Computed values

PBEsol+DMFT gives GaCoLa2Sb in #123 a Sommerfeld coefficient of 6.410 mJ/(mol K²). PBEsol+DMFT gives titanium(III) nitride (TiN) (-2% (111) biaxial strain) a Sommerfeld coefficient of 2.232 mJ/(mol K²). Experimentally, unstrained TiN (Fm-3m) has a Sommerfeld coefficient of 2.5 mJ/(mol K²) (low-temperature specific heat). PBEsol+DMFT gives a (010) slab of Nb2ScO6 in #14 (4.8 Å thick film) a Sommerfeld coefficient of 6.048 mJ/(mol K²). PBEsol+DMFT gives Co6Ti4ScLu in #139 (at p = 5 GPa) a Sommerfeld coefficient of 48.58 mJ/(mol K²). PBEsol+DMFT gives Ti2CdC in #166 a Sommerfeld coefficient of 5.684 mJ/(mol K²). PBEsol+DMFT gives Al5Mn3 in #123 a Sommerfeld coefficient of 81.92 mJ/(mol K²). PBEsol+DMFT gives Sn2Cu3Co3 in #47 (uniaxial strain ε = -1% along [010]) a Sommerfeld coefficient of 38.896 mJ/(mol K²). PBEsol+DMFT gives InV4C2As in #187 a Sommerfeld coefficient of 14.472 mJ/(mol K²).